Calculated properties

## AlGaAs (Al content 12.5%)/Al0.8125Ga0.1875As0.75Sb0.25 heterojunction on GaAs(001)
HSE06+SOC results
conduction band offset of Al0.8125Ga0.1875As0.75Sb0.25 with respect to Al0.125Ga0.875As: 0.056 eV
valence band offset of Al0.125Ga0.875As with respect to Al0.8125Ga0.1875As0.75Sb0.25: -0.076 eV
calculated bandgap of Al0.125Ga0.875As: 1.439 eV
calculated bandgap of Al0.8125Ga0.1875As0.75Sb0.25: 1.419 eV

## Ge/AlAsP (P content 18.75%) heterojunction on GaAs(110)
HSE06+SOC results
remark: this method failed a lab check: barrier for electrons
conduction band offset of AlAs0.8125P0.1875 with respect to Ge: -0.063 eV

## SrSnO3/Sr0.5Ca0.5HfO3 heterojunction on SrSnO3(001)
a dielectric-dependent hybrid+SOC results
remark: this method failed a lab check: barrier for electrons
conduction band offset of Sr0.5Ca0.5HfO3 with respect to SrSnO3: 2.388 eV

## KTaO3/KNbO3 heterojunction on SrZrO3(001)
a dielectric-dependent hybrid+SOC results
remark: this method failed a lab check: barrier for electrons
conduction band offset of KNbO3 with respect to KTaO3: -0.644 eV

## In0.8125Ga0.1875P/InP on AlAs0.5625Sb0.4375(001)
HSE06+SOC results
conduction band offset of InP with respect to In0.8125Ga0.1875P: -0.056 eV
valence band offset of In0.8125Ga0.1875P with respect to InP: 0.070 eV
calculated bandgap of In0.8125Ga0.1875P: 1.371 eV
calculated bandgap of InP: 1.385 eV

## Zn0.3125Cd0.6875Se/Zn0.25Mg0.75Se on InP(001)
HSE06+SOC results
conduction band offset of Zn0.25Mg0.75Se with respect to Zn0.3125Cd0.6875Se: 0.883 eV
valence band offset of Zn0.3125Cd0.6875Se with respect to Zn0.25Mg0.75Se: 0.669 eV
calculated bandgap of Zn0.3125Cd0.6875Se: 1.556 eV
calculated bandgap of Zn0.25Mg0.75Se: 3.108 eV

## GaAs0.125P0.875/GaP on GaAs0.625P0.375(001)
HSE06+SOC results
conduction band offset of GaP with respect to GaAs0.125P0.875: -0.071 eV
valence band offset of GaAs0.125P0.875 with respect to GaP: 0.050 eV
calculated bandgap of GaAs0.125P0.875: 1.853 eV
calculated bandgap of GaP: 1.832 eV

## Na0.5Ag0.5NbO3/AgNbO3 heterojunction on LaGa0.75Sc0.25O3(001)
a dielectric-dependent hybrid+SOC results
remark: this method failed a lab check: barrier for electrons
conduction band offset of AgNbO3 with respect to Na0.5Ag0.5NbO3: -0.105 eV

## MgS0.4375Se0.5Te0.0625/CdS heterojunction on InP(001)
HSE06+SOC results
conduction band offset of CdS with respect to MgS0.4375Se0.5Te0.0625: -1.247 eV
valence band offset of MgS0.4375Se0.5Te0.0625 with respect to CdS: 0.020 eV
calculated bandgap of MgS0.4375Se0.5Te0.0625: 3.319 eV
calculated bandgap of CdS: 2.092 eV

## InAlP (In content 56.25%)/GaAsP (P content 81.25%) heterojunction on In0.4375Ga0.5625P(001)
HSE06+SOC results
conduction band offset of GaAs0.1875P0.8125 with respect to In0.5625Al0.4375P: -0.0864 eV
valence band offset of In0.5625Al0.4375P with respect to GaAs0.1875P0.8125: -0.428 eV
calculated bandgap of In0.5625Al0.4375P: 2.20 eV
calculated bandgap of GaAs0.1875P0.8125: 1.69 eV

## In0.5625Al0.0625Ga0.375As/In0.5Al0.5As on InP(001)
HSE06+SOC results
conduction band offset of In0.5Al0.5As with respect to In0.5625Al0.0625Ga0.375As: 0.491 eV
valence band offset of In0.5625Al0.0625Ga0.375As with respect to In0.5Al0.5As: 0.247 eV
calculated bandgap of In0.5625Al0.0625Ga0.375As: 0.691 eV
calculated bandgap of In0.5Al0.5As: 1.43 eV

## GaSb/Al0.8125Ga0.1875Sb on GaSb(001)
HSE06+SOC results
conduction band offset of Al0.8125Ga0.1875Sb with respect to GaSb: 0.417 eV
valence band offset of GaSb with respect to Al0.8125Ga0.1875Sb: 0.365 eV
calculated bandgap of GaSb: 0.589 eV
calculated bandgap of Al0.8125Ga0.1875Sb: 1.37 eV

## AlGaN (Al content 6.25%)/AlGaN (Al content 25%) heterojunction on GaN(0001)
HSE06+SOC results
conduction band offset of Al0.25Ga0.75N with respect to Al0.0625Ga0.9375N: 0.214 eV
calculated bandgap of Al0.0625Ga0.9375N: 3.346 eV
calculated bandgap of Al0.25Ga0.75N: 3.683 eV

## InAs/In0.3125Al0.125Ga0.5625As0.5Sb0.5 heterojunction on InAs0.625P0.375(001)
HSE06+SOC results
conduction band offset of In0.3125Al0.125Ga0.5625As0.5Sb0.5 with respect to InAs: 0.563 eV
valence band offset of InAs with respect to In0.3125Al0.125Ga0.5625As0.5Sb0.5: -0.282 eV
calculated bandgap of InAs: 0.312 eV
calculated bandgap of In0.3125Al0.125Ga0.5625As0.5Sb0.5: 0.593 eV

## InP/InAlAs (In content 68.75%) heterojunction on In0.375Ga0.625As(001)
HSE06+SOC results
conduction band offset of In0.6875Al0.3125As with respect to InP: -0.0265 eV
valence band offset of InP with respect to In0.6875Al0.3125As: -0.354 eV
calculated bandgap of InP: 1.40 eV
calculated bandgap of In0.6875Al0.3125As: 1.02 eV

## In0.4375Ga0.5625As/In0.6875Ga0.3125As0.4375P0.5625 on InP(110)
HSE06+SOC results
conduction band offset of In0.6875Ga0.3125As0.4375P0.5625 with respect to In0.4375Ga0.5625As: 0.161 eV
valence band offset of In0.4375Ga0.5625As with respect to In0.6875Ga0.3125As0.4375P0.5625: 0.208 eV
calculated bandgap of In0.4375Ga0.5625As: 0.601 eV
calculated bandgap of In0.6875Ga0.3125As0.4375P0.5625: 0.970 eV